{"compound": "RuPt2", "space_group": "I4/mmm", "system": "(001) surface, 17.5 Å film", "method": "HISS", "calculated energy band gap [eV]": 0.00}
{"compound": "CuBe2InSe4", "space_group": "I-4", "system": "substitutional Li on the Be site", "method": "a hydrogen-like model (on r²SCAN's band mass)", "remark": "a hydrogen-like estimate", "acceptor level position above Ev [eV]": 0.09, "deepest defect level measured from the nearest band edge [eV]": 0.09}
{"compound": "Ni2IrPt5", "space_group": "Pbam", "method": "r2SCAN", "total magnetic moment per atom [μ_B/atom]": 0.00}
{"compound": "Na4Zn3S5", "space_group": "Pnma", "method": "r2SCAN", "D_calc [g/cm^3]": 3.15, "energy relative to competing phases [meV atom⁻¹]": -5, "E_coh [eV atom⁻¹]": 3.11}
{"compound": "BaPd4B", "space_group": "Pnma", "system": "(001) surface, ending in Pd over Ba", "method": "r2SCAN", "outward displacement of the outermost Pd atoms relative to the slab centre [Å]": -0.16}
{"compound": "Y2GaSbO7", "space_group": "Imma", "method": "r2SCAN", "Pugh ratio (K/G)": 1.84, "longitudinal sound velocity [km/s]": 7.40, "speed of sound (transverse waves) [km/s]": 4.16, "vm [km/s]": 4.62, "Debye temperature [K]": 601, "minimum phonon thermal conductivity [W/m-K]": 1.7}
{"compound": "Al4SiO8", "space_group": "C2/m", "system": "vacancy on the O sublattice, 4i site, fractional coordinates 0.36, 0, 0.54, growth regime where this defect forms most readily", "method": "r²SCAN with HSE06 band edges", "remark": "further charges may be stable", "midgap formation energy [eV]": 2.13}
{"compound": "BaB2GeO6", "space_group": "R-3", "method": "PBEsol", "ΔEf [eV atom⁻¹]": -2.48}
{"compound": "TaAuAl2", "space_group": "P4/mmm", "method": "r2SCAN", "mean ε2 over 800–2500 nm (interband only, no Drude term)": 20}
{"compound": "Y5Se2S5", "space_group": "C2/m", "method": "r2SCAN", "average net Bader charge per Y atom [e]": 1.96, "average net Bader charge per Se atom [e]": -1.31, "average net Bader charge per S atom [e]": -1.44}
{"compound": "Sr3RhZn", "space_group": "Pmmn", "method": "r2SCAN", "R(450 nm) [%]": 56, "R(550 nm) [%]": 52, "R(633 nm) [%]": 49, "R(650 nm) [%]": 49}
{"compound": "TiMnSb", "space_group": "Pnma", "method": "PBEsol", "electronic density of states near the Fermi level (within about 0.4 eV) [states/eV per atom]": 0.666, "spin polarization near EF [%]": -23.15, "Hill shear modulus [GPa]": 50.33, "Hill-averaged Young's modulus [GPa]": 133.1, "largest local magnetic moment (spin contribution) [Bohr magnetons]": 2.374, "Voigt-Reuss-Hill Poisson ratio ν_VRH": 0.323}
{"compound": "β-Si3N4", "system": "Al–Si defect pair (Al_Si–Si_N)", "method": "r2SCAN", "remark": "Al_Si–Si_N(+4) may not be converged", "(4+/2+) level relative to the valence band maximum [eV]": -0.20}
{"compound": "amorphous Si–La–Y–O (26.4 at.% Si, 5.2 at.% La, 3.1 at.% Y and 65.3 at.% O)", "method": "HSE06", "remark": "a learned potential made the glass", "calculated bandgap with tail states [eV]": 5.875}
{"compound": "Zn2(O2)F4", "space_group": "C2/m", "method": "r²SCAN+rVV10", "elastic stiffness constant C46 [GPa]": -2.4}
{"compound": "KLiZrTe3", "space_group": "P2_1/m", "method": "r²SCAN+rVV10 shifted to the HSE06 gap", "calculated onset energy in excess of the band gap Eg [eV]": 0.18, "direct absorption onset at α = 10 μm⁻¹ [eV]": 1.34, "absorption coefficient at 589 nm from direct transitions [per μm]": 15, "maximum theoretical PV efficiency for a 0.5-micrometer-thick absorber (direct absorption only) [%]": 26.5}
{"compound": "SrAuSn3", "space_group": "Cmmm", "method": "r2SCAN", "width of the hyperbolic region [eV]": 0.00, "mean ε2 over 800–2500 nm (interband only, no Drude term)": 37}
{"compound": "BaY2O4", "space_group": "Pnma", "system": "O self-interstitial", "method": "r²SCAN with HSE06 band edges", "remark": "further charges may be stable", "zero-phonon line for hole capture in charge state -1 [eV]": 2.62, "reorganization energy for hole capture by the q = -1 defect [eV]": 1.97, "average phonon energy for hole capture in charge state -1 [meV]": 33, "lower-bound Huang-Rhys factor for capture of a hole by the defect with charge -1": 59.4, "classical energy barrier for hole capture by multiphonon emission at charge -1 [eV]": 0.05}
{"compound": "CaPd2Al5", "space_group": "Immm", "method": "r2SCAN", "elastic stiffness constant C11 [GPa]": 123, "elastic stiffness constant C12 [GPa]": 64.7, "elastic stiffness constant C13 [GPa]": 56.8, "elastic stiffness constant C22 [GPa]": 153, "elastic stiffness constant C23 [GPa]": 74.0, "elastic stiffness constant C33 [GPa]": 146}
{"compound": "W (110) (Im-3m)/GeO2 (100) (P4_2/mnm) interface", "method": "r²SCAN+rVV10", "smallest cross-interface atomic separation [Å]": 1.95, "interface dipole Δ [eV]": -0.98}
{"compound": "auricupride (Cu3Au)", "system": "(111) facet, terminated by Cu3Au over Cu3Au", "method": "r2SCAN", "work function Φ [eV]": 4.89}
{"compound": "Ti2NbV2Fe", "space_group": "C2/m", "method": "PET-OMat-S (machine-learned potential)", "frequency of the lowest Γ-point optical mode (negative values denote imaginary frequencies) [cm-1]": 106.2}
{"compound": "Sc4Ru2PdSn", "space_group": "R-3m", "method": "r2SCAN", "bare plasma frequency ωpl [eV]": 3.86, "rms electron group velocity at EF [×10⁵ m/s]": 4.43, "electrical resistivity times electron MFP [×10⁻¹⁶ Ω m²]": 16.0, "plasma frequency along the direction where it is lowest [eV]": 3.72, "plasma frequency along the direction where it is highest [eV]": 3.93, "figure of merit ρλ along the optimal transport axis [×10⁻¹⁶ Ω m²]": 15.6}
{"compound": "LaScNi2", "space_group": "Amm2", "method": "r2SCAN", "remark": "metallic, and in good metals electrons carry most of the heat", "Pugh ratio (K/G)": 2.91, "longitudinal sound velocity [km/s]": 4.03, "speed of sound (transverse waves) [km/s]": 1.96, "vm [km/s]": 2.20, "Debye temperature [K]": 244, "minimum phonon thermal conductivity [W/m-K]": 0.61}